Computed values

1. Os$_{2}$Au$_{5}$Si [Pbam, No. 55]: hybrid DFT (HSE06) computed band gap 0.0 eV
2. Ba$_{3}$Pd$_{4}$Zn$_{2}$ [C2/m, No. 12]: DFT (r2SCAN) interband ε2 (0.5 eV) 37, interband ε2 (0.75 eV) 31, interband ε2 (1 eV) 23, interband ε2 (1.25 eV) 18, interband ε2 (1.5 eV) 15, interband ε2 (2 eV) 12
3. Co$_{4}$PdSe$_{8}$ [F$\bar{4}$3m, No. 216]: DFT (r2SCAN) shear modulus 23.0 GPa, Young's modulus 62.5 GPa, Poisson ratio 0.36, density 6.52 g/cm³, hydrostatic bulk modulus 74.9 GPa, universal anisotropy index 0.97
4. Sr4AgAu3 [Pmm2]: DFT (r2SCAN) energy of formation -0.7 eV per atom